Simulation summary

With r2SCAN+rVV10, we obtain for In5YMg2O2 (I4/mmm) (remark: doubtful: it includes the strain energy of another functional's geometry) a mixing enthalpy with respect to Pm-3m MgY3O and Pm-3m MgIn3O of -150.4 meV atom⁻¹.